PBEsol predicts that rock-salt MgS in Fm-3m has a unit-cell edge length a of 5.180 Å, a mass per unit volume of 2.694 g/cm^3, a mean nearest-neighbour distance of 2.590 Å, a minimum first-shell distance around S of 2.590 Å and a longest center-to-vertex distance in the S coordination polyhedron of 2.590 Å. In the lab, MgS (Fm-3m) shows a = 5.19 Å (NaCl, 298 K) and a density of 2.68 g/cm³ (cubic, 298 K).
r2SCAN+rVV10 gives Cs2PtCl4 in P4/mmm an E_form of -1.65 eV atom⁻¹.
PBEsol predicts that Pd4SiP in P4/mmm, tetragonal (wavelength: 532, thickness: 10) has a C* (CIE L*C*h) of 17, a solar absorptance αs (flat surface) of 35 %, a visible light transmittance of a film 10 nm thick of 43 %, a width of the photon-energy interval showing hyperbolic behaviour of 0.00 eV and a difference in reflectivity between polarization directions at a wavelength of 532 nm of 2 points.
PBE predicts that NaIrPtP2 in P3121, trigonal has an E_form of -0.56 eV atom⁻¹.